According to r²SCAN, V8Ga2Al (C2/m) has an EFG V$_{zz}$ (Ga) of -2.24 ×10²¹ V/m², a η of the EFG at Ga of 0.79, a magnitude of e²qQ/h at the Ga site of 9.24 MHz, a max. NQR freq. (Ga) of 5.08 MHz, an EFG V$_{zz}$ (Al) of 1.61 ×10²¹ V/m² and a η of the EFG at Al of 0.01.
According to r²SCAN, Mg$_{3}$Nb$_{2}$O$_{8}$ (C2/m, no. 12) (at 600 K) has a phononic part of the thermal conductivity for heat flow along the crystallographic a axis of 5.5 W/(m·K), a lattice thermal conductivity κ$_{l}$ in the b direction of 5.4 W/(m·K) and a lattice thermal conductivity κ$_{l}$ in the c direction of 5.2 W/(m·K).